Simulation summary

Ni6Pd8In (No. 65) by r²SCAN => conventional cell volume 811.8 Å³, number of atoms in the cell 60
In3GaS4 (R3m) by HSE06+D3(BJ) => volume of the unit cell (hexagonal axes) 578.9 Å³, number of atoms in the cell 24
Cu2ZrGeO6 (No. 73) by r²SCAN => unit cell volume 869.6 Å³, number of atoms in the cell 80
Fe7Al2Ga2 (No. 187) by MACE-MPA-0 (machine-learned potential) => unit cell volume 142.6 Å³, number of atoms in the cell 11
klockmannite CuSe (No. 194) by optB86b-vdW => unit cell volume 241.6 Å³, number of atoms in the cell 12, volume per atom 20.13 Å³
W3PtSi5 (No. 44) by SevenNet-0 (machine-learned potential) => unit cell volume 254.8 Å³, number of atoms in the cell 18, volume per atom 14.15 Å³
Cd2SSe (No. 115) by PET-MAD-S 1.6 (machine-learned potential) => volume of the conventional unit cell (4 atoms) 108.1 Å³, volume per atom 27.03 Å³
HfNi4Hg (F-43m) by r²SCAN => unit cell volume (24 atoms) 316.4 Å³
ScCu5Al2 (P4/mmm) by r²SCAN => unit cell volume (Z = 1) 108.1 Å³
NaCl-type GaSb by r2SCAN+SOC => unit cell volume (8 atoms) 189.4 Å³
HgAsP (No. 2) by r2SCAN+rVV10 => cell volume V (6 atoms) 135.8 Å³
Pb5C4Ge (No. 160) by PW91 => cell volume V (hexagonal axes, 30 atoms) 673.9 Å³